Within PBE+D3(BJ), hexagonal MoReS$_{2}$Se$_{2}$ (space group P$\bar{6}$m2, #187) is found to have a volume of the conventional unit cell of 108.0 Å³ and a number of atoms in the cell of 6.

CuNi4Zn5 (space group P4/mmm) was studied in PBEsol, where its volume of the conventional unit cell (10 atoms) equals 116.4 Å³.

Within r²SCAN, Hf3Ti3AlIn (space group Pmm2) is found to have a volume of the conventional unit cell of 154.5 Å³ and a number of formula units Z of 1.

triclinic C$_{10}$H$_{6}$Cl$_{2}$N$_{2}$S$_{2}$ (space group P$\bar{1}$, #2) was studied in r2SCAN+rVV10, where its volume of the conventional unit cell (Z = 2) equals 535.9 Å³.

Within PET-OMat-S+D3(BJ) (machine-learned potential), C14H8N2Se3 (space group Pca21) is found to have a volume of the conventional unit cell (Z = 4) of 1331 Å³.

KNb3O8 (space group Cmcm) was studied in HSEsol, where its volume of the conventional unit cell equals 709.0 Å³ and its number of formula units Z equals 4.

Within PET-MAD-S 1.6 (machine-learned potential), monoclinic La$_{8}$SiGe$_{7}$ (space group Cm, #8) is found to have a volume of the conventional unit cell of 850.6 Å³, a number of formula units Z of 2 and a volume per atom of 26.58 Å³.

Within PBEsol, rhombohedral Ti$_{2}$NbV$_{3}$N$_{6}$ (space group R3, #146) is found to have a volume of the conventional unit cell (hexagonal axes) of 331.7 Å³ and a number of atoms in the cell of 36.

trigonal Re$_{2}$SSe$_{3}$ (space group P$\bar{3}$m1, #164) was studied in vdW-DF-cx, where its volume of the conventional unit cell equals 228.4 Å³ and its number of formula units Z equals 2.

Within PBE, rhombohedral potassium lutetium tetrafluoride (space group R$\bar{3}$m, #166) is found to have a volume of the conventional unit cell (hexagonal axes) of 290.3 Å³ and a number of atoms in the cell of 18.

Within PET-OMAD-S (machine-learned potential), monoclinic SnGe$_{2}$Se$_{3}$ (space group Cm, #8) is found to have a volume of the conventional unit cell of 282.6 Å³ and a number of formula units Z of 2.

Within TM, rhombohedral Sc$_{2}$AsTe (space group R$\bar{3}$m, #166) is found to have a volume of the conventional unit cell (hexagonal axes, 12 atoms) of 269.2 Å³.

orthorhombic HPN$_{2}$ (space group P2$_{1}$2$_{1}$2$_{1}$, #19) was studied in PET-OMat-S (machine-learned potential), where its volume of the conventional unit cell equals 159.8 Å³ and its number of formula units Z equals 4.

SnReS4 (space group Cm) was studied in r2SCAN+rVV10, where its volume of the conventional unit cell (Z = 2) equals 244.3 Å³.

orthorhombic TiMoGe$_{2}$Si$_{2}$ (space group F222, #22) was studied in r²SCAN, where its volume of the conventional unit cell (Z = 4) equals 349.6 Å³.

Within r²SCAN, tetragonal Zr$_{3}$TiO$_{8}$ (space group I$\bar{4}$2m, #121) is found to have a volume of the conventional unit cell (24 atoms) of 266.3 Å³ and a volume per atom of 11.09 Å³.

GaTe (space group R3m) was studied in PBE+D3(BJ), where its volume of the conventional unit cell (hexagonal axes, Z = 6) equals 357.8 Å³.

Within r²SCAN, L12 TiPt$_{3}$ is found to have a volume of the conventional unit cell of 60.45 Å³ and a number of formula units Z of 1.

Within PET-OMat-S (machine-learned potential), rhombohedral Zr$_{2}$CoNiSi$_{2}$ (space group R$\bar{3}$m, #166) is found to have a volume of the conventional unit cell (hexagonal axes) of 302.6 Å³ and a number of formula units Z of 3.

Within PET-MAD-S 1.6 (machine-learned potential), orthorhombic CsKAs$_{3}$ (space group Fmmm, #69) is found to have a volume of the conventional unit cell (40 atoms) of 1447 Å³.

triclinic Na$_{2}$BeGeSe$_{3}$S (space group P1, #1) was studied in r²SCAN, where its volume of the conventional unit cell equals 185.2 Å³ and its number of formula units Z equals 1.

Within HSE06, orthorhombic Sc$_{3}$Hf$_{2}$ZrRu$_{3}$Ir$_{3}$ (space group Imm2, #44) is found to have a volume of the conventional unit cell of 402.0 Å³ and a number of atoms in the cell of 24.

orthorhombic Al$_{3}$PAs$_{2}$ (space group Imm2, #44) was studied in PBEsol+D3(BJ), where its volume of the conventional unit cell (12 atoms) equals 261.8 Å³.

orthorhombic Hf$_{4}$O (space group Cmce, #64) was studied in r²SCAN, where its volume of the conventional unit cell equals 364.8 Å³ and its number of formula units Z equals 4.

Within r²SCAN, tetragonal Na$_{4}$Ag$_{3}$Al$_{10}$Si$_{4}$ (space group I4/mmm, #139) is found to have a volume of the conventional unit cell (42 atoms) of 825.7 Å³ and a volume per atom of 19.66 Å³.

Within r²SCAN, orthorhombic CuMnS$_{2}$ (space group Pnma, #62) is found to have a volume of the conventional unit cell of 280.2 Å³ and a number of formula units Z of 4.

orthorhombic K$_{2}$NaInBi$_{2}$ (space group Ibam, #72) was studied in r2SCAN+rVV10, where its volume of the conventional unit cell equals 852.0 Å³ and its number of atoms in the cell equals 24.

Within PBEsol, hexagonal CuPd (space group P$\bar{6}$m2, #187) is found to have a volume of the conventional unit cell (2 atoms) of 26.30 Å³.

Within r²SCAN, monoclinic Hf$_{3}$Zr$_{2}$C$_{2}$ (space group Cm, #8) is found to have a volume of the conventional unit cell of 1457 Å³, a number of atoms in the cell of 84 and a volume per atom of 17.35 Å³.

ZrRhSn (space group Cm) was studied in r²SCAN, where its volume of the conventional unit cell (12 atoms) equals 245.3 Å³.

Within r²SCAN, Mg3Ti3In2 (space group Pm) is found to have a volume of the conventional unit cell (Z = 1) of 157.9 Å³.

LaAg3Al2 (space group P6/mmm) was studied in LDA, where its volume of the conventional unit cell (Z = 1) equals 114.6 Å³.